DFT results

formula & space group & theory & remark & result & experiment \\
\hline
CrSrRbCl$_6$ & P$\bar{3}$1c & r2SCAN+U+rVV10 & - & energy above hull 76 meV/atom; density 2.63 g/cm³ & - \\
ordered In$_{0.5}$Al$_{0.5}$F$_3$ & R$\bar{3}$ & DFT-r2SCAN & - & energy above hull 0.0 meV/atom; cohesive energy 4.75 eV/atom; density 4.25 g/cm³ & - \\
C$_{15}$H$_{18}$N$_4$ & P$\bar{1}$ & r2SCAN+rVV10 & - & energy above hull 173 meV/atom; cohesive energy 4.82 eV/atom; density 1.34 g/cm³ & - \\
TiNiSrS$_3$ & P2$_1$/m & DFT-r2SCAN & - & energy above hull 22 meV/atom; cohesive energy 4.92 eV/atom; density 4.25 g/cm³ & - \\
Ag2TeSeS2 & Cc & r2SCAN+rVV10 & - & energy above hull 4 meV/atom; cohesive energy 3.03 eV/atom; density 5.73 g/cm³; formation energy with spin-orbit coupling -0.073 eV/atom & - \\
ZnAgNa$_2$F$_8$ & P$\bar{1}$ & DFT-r2SCAN & - & energy above hull 38 meV/atom; cohesive energy 3.20 eV/atom; density 3.80 g/cm³ & - \\
AcNaK$_2$Cl$_6$ & P2$_1$/c & r2SCAN+rVV10 & - & energy above hull 71 meV/atom; cohesive energy 3.95 eV/atom; density 2.99 g/cm³; formation energy with spin-orbit coupling -2.479 eV/atom & - \\
Tl2LaYSe4 & P2/m & r2SCAN+rVV10 & - & energy above hull 9 meV/atom; cohesive energy 4.63 eV/atom; density 6.56 g/cm³; formation energy with spin-orbit coupling -1.580 eV/atom & - \\
Cs2Mg3I8 & C2/m & r2SCAN+rVV10 & - & energy above hull 65 meV/atom; cohesive energy 2.79 eV/atom; density 3.98 g/cm³; formation energy with spin-orbit coupling -1.338 eV/atom & - \\
V$_2$BaF$_{12}$ & C2 & r2SCAN+rVV10 & - & energy above hull 0.0 meV/atom; cohesive energy 4.79 eV/atom; density 3.69 g/cm³ & - \\
C2H6P2S6 & P21/c & r2SCAN+rVV10 & - & energy above hull 13 meV/atom; cohesive energy 3.64 eV/atom; density 1.88 g/cm³ & - \\
Pb7Fe7F34 & P-1 & r2SCAN+U & - & energy above hull 4 meV/atom; density 6.04 g/cm³; formation energy with spin-orbit coupling -2.559 eV/atom & - \\
Pb$_2$MoP$_3$O$_{11}$ & P2$_1$/c & r2SCAN+U & - & energy above hull 0.0 meV/atom; density 5.61 g/cm³; formation energy with spin-orbit coupling -2.245 eV/atom & - \\
PaNa$_5$Te$_5$ & C2/m & r2SCAN+rVV10 & - & energy above hull 48 meV/atom; cohesive energy 3.34 eV/atom; density 4.33 g/cm³; formation energy with spin-orbit coupling -1.072 eV/atom & - \\
Rb$_7$H$_5$S & Cmcm & r2SCAN+rVV10 & - & energy above hull 22 meV/atom; cohesive energy 2.06 eV/atom; density 2.83 g/cm³ & - \\
ReCa$_2$NaN$_4$ & Pmn2$_1$ & DFT-r2SCAN & - & energy above hull 0.0 meV/atom; cohesive energy 4.92 eV/atom; density 4.39 g/cm³; formation energy with spin-orbit coupling -0.923 eV/atom & - \\
PaCa$_2$Cs$_3$Te$_6$ & C2/m & r2SCAN+rVV10 & - & energy above hull 0.0 meV/atom; cohesive energy 3.89 eV/atom; density 5.11 g/cm³; formation energy with spin-orbit coupling -1.504 eV/atom & - \\
RhScNd$_2$O$_6$ & P2$_1$/c & DFT-r2SCAN & 4f levels left out & energy above hull 0.0 meV/atom; density 7.06 g/cm³ & - \\
Ag4GeO5 & I4 & DFT-r2SCAN & - & energy above hull 80 meV/atom; cohesive energy 3.53 eV/atom; density 7.48 g/cm³ & - \\
PuTh$_2$Ca$_3$N$_6$ & C2/m & DFT-r2SCAN & - & energy above hull 21 meV/atom; cohesive energy 5.73 eV/atom; density 7.76 g/cm³; formation energy with spin-orbit coupling -1.569 eV/atom & - \\
ZnGeP$_2$ (zinc germanium phosphide) & P$\bar{4}$m2 & DFT-r2SCAN & - & energy above hull 28 meV/atom; cohesive energy 3.29 eV/atom; density 4.18 g/cm³ & ZnGeP2 (chalcopyrite, I-42d): density = 4.17 g/cm³ \\
C$_6$H$_5$BKN$_3$ & P$\bar{1}$ & r2SCAN+rVV10 & - & energy above hull 319 meV/atom; cohesive energy 5.06 eV/atom; density 1.33 g/cm³ & - \\
LuKCs$_2$F$_6$ & Fm$\bar{3}$m & DFT-r2SCAN & - & energy above hull 0.0 meV/atom; cohesive energy 4.77 eV/atom; density 4.80 g/cm³ & - \\
Ti$_3$PbBa$_4$O$_{12}$ & Im$\bar{3}$m & DFT-r2SCAN & - & energy above hull 20 meV/atom; cohesive energy 5.97 eV/atom; density 6.75 g/cm³; formation energy with spin-orbit coupling -3.003 eV/atom & - \\
ZnBaAsF & P4/nmm & DFT-r2SCAN & - & energy above hull 0.0 meV/atom; cohesive energy 3.93 eV/atom; density 5.75 g/cm³ & - \\
PbSnAs$_2$O$_8$ & C2/m & DFT-r2SCAN & - & energy above hull 9 meV/atom; cohesive energy 4.38 eV/atom; density 5.77 g/cm³; formation energy with spin-orbit coupling -1.469 eV/atom & - \\
K$_2$GeTe$_3$O$_{12}$ & R$\bar{3}$m & DFT-r2SCAN & - & energy above hull 0.0 meV/atom; cohesive energy 4.00 eV/atom; density 4.86 g/cm³; formation energy with spin-orbit coupling -1.403 eV/atom & - \\
Er$_2$Te$_4$SO$_{14}$ & P$\bar{1}$ & DFT-r2SCAN & 4f levels left out & energy above hull 0.0 meV/atom; density 6.14 g/cm³; formation energy with spin-orbit coupling -1.921 eV/atom & - \\
AuSbSe$_2$ & R$\bar{3}$m & r2SCAN+rVV10 & - & energy above hull 182 meV/atom; cohesive energy 3.02 eV/atom; density 6.67 g/cm³; formation energy with spin-orbit coupling 0.001 eV/atom & - \\
Np$_3$RbO$_9$ & Pm & DFT-r2SCAN & - & energy above hull 35 meV/atom; cohesive energy 6.02 eV/atom; density 6.78 g/cm³; formation energy with spin-orbit coupling -3.042 eV/atom & - \\
Nb$_2$LaNaO$_7$ & I$\bar{4}$m2 & DFT-r2SCAN & - & energy above hull 53 meV/atom; cohesive energy 6.49 eV/atom; density 4.73 g/cm³ & - \\
Cu$_3$Pr$_3$Sb$_4$ & I$\bar{4}$3d & DFT-r2SCAN & 4f levels left out & energy above hull 4 meV/atom; density 7.76 g/cm³; formation energy with spin-orbit coupling -0.882 eV/atom & - \\